DFT results

When trigonal BiScTeO<sub>6</sub> [#163] (at 600 K) is calculated with r2SCAN, the frequency at 50% cumulative lattice thermal conductivity for 100 nm grains is 76 cm⁻¹ and the frequency at 90% cumulative lattice thermal conductivity for 100 nm grains is 455 cm⁻¹. We ran r2SCAN on tetragonal RbNa<sub>3</sub>Li<sub>12</sub>Si<sub>4</sub>O<sub>16</sub> [#87] (at 600 K) and found that its frequency at 50% cumulative lattice thermal conductivity for 100 nm grains is 61 cm⁻¹ and its frequency at 90% cumulative lattice thermal conductivity for 100 nm grains is 253 cm⁻¹. We ran r2SCAN on orthorhombic YBiO<sub>3</sub> [#62] (at 600 K) and found that its frequency at 50% cumulative lattice thermal conductivity for 100 nm grains is 63 cm⁻¹ and its frequency at 90% cumulative lattice thermal conductivity for 100 nm grains is 207 cm⁻¹. When tetragonal CuInSiS<sub>4</sub> [#82] (at 300 K) is calculated with r2SCAN, the frequency at 50% cumulative lattice thermal conductivity for 100 nm grains is 50 cm⁻¹ and the frequency at 90% cumulative lattice thermal conductivity for 100 nm grains is 70 cm⁻¹. When rhombohedral MgIn<sub>2</sub>HfO<sub>6</sub> [#146] (at 300 K) is calculated with r2SCAN, the frequency at 50% cumulative lattice thermal conductivity for 100 nm grains is 70 cm⁻¹ and the frequency at 90% cumulative lattice thermal conductivity for 100 nm grains is 172 cm⁻¹. When Ca3IrN3 [Cmcm] (at 300 K) is calculated with r2SCAN, the frequency at 50% cumulative lattice thermal conductivity for 100 nm grains is 80 cm⁻¹ and the frequency at 90% cumulative lattice thermal conductivity for 100 nm grains is 228 cm⁻¹. We ran r2SCAN+rVV10 on rhombohedral GaSiTe [#166] (at 600 K) and found that its frequency at 50% cumulative lattice thermal conductivity for 100 nm grains is 67 cm⁻¹ and its frequency at 90% cumulative lattice thermal conductivity for 100 nm grains is 177 cm⁻¹. We ran r2SCAN+U on GeV2O6 [P-1] (at 300 K) and found that its frequency at 50% cumulative lattice thermal conductivity for 100 nm grains is 140 cm⁻¹ and its frequency at 90% cumulative lattice thermal conductivity for 100 nm grains is 332 cm⁻¹. We ran r2SCAN on AgGaS2 [Pna21] (at 300 K) and found that its frequency at 50% cumulative lattice thermal conductivity for 100 nm grains is 34 cm⁻¹ and its frequency at 90% cumulative lattice thermal conductivity for 100 nm grains is 151 cm⁻¹. We ran r2SCAN on Mg3SeS2 [Immm] (at 300 K) and found that its frequency at 50% cumulative lattice thermal conductivity for 100 nm grains is 105 cm⁻¹ and its frequency at 90% cumulative lattice thermal conductivity for 100 nm grains is 241 cm⁻¹. We ran r2SCAN on orthorhombic Ca<sub>2</sub>ZnP<sub>2</sub> [#36] (at 300 K) and found that its frequency at 50% cumulative lattice thermal conductivity for 100 nm grains is 70 cm⁻¹ and its frequency at 90% cumulative lattice thermal conductivity for 100 nm grains is 200 cm⁻¹. When monoclinic NiP<sub>2</sub>O<sub>7</sub> [#4] (at 300 K) is calculated with r2SCAN+U, the frequency at 50% cumulative lattice thermal conductivity for 100 nm grains is 107 cm⁻¹ and the frequency at 90% cumulative lattice thermal conductivity for 100 nm grains is 313 cm⁻¹. We ran r2SCAN on hexagonal Er<sub>3</sub>NiGaS<sub>7</sub> [#173] (at 300 K) and found that its frequency at 50% cumulative lattice thermal conductivity for 100 nm grains is 43 cm⁻¹ and its frequency at 90% cumulative lattice thermal conductivity for 100 nm grains is 109 cm⁻¹. We ran r2SCAN+rVV10 on monoclinic SrYAgTe<sub>3</sub> [#11] (at 300 K) and found that its frequency at 50% cumulative lattice thermal conductivity for 100 nm grains is 44 cm⁻¹ and its frequency at 90% cumulative lattice thermal conductivity for 100 nm grains is 108 cm⁻¹. When MgNiO2 [P4/mmm] (at 600 K) is calculated with r2SCAN+U, the frequency at 50% cumulative lattice thermal conductivity for 100 nm grains is 190 cm⁻¹ and the frequency at 90% cumulative lattice thermal conductivity for 100 nm grains is 392 cm⁻¹. We ran r2SCAN on monoclinic Zn<sub>2</sub>ZrF<sub>8</sub> [#12] (at 300 K) and found that its frequency at 50% cumulative lattice thermal conductivity for 100 nm grains is 60 cm⁻¹ and its frequency at 90% cumulative lattice thermal conductivity for 100 nm grains is 233 cm⁻¹.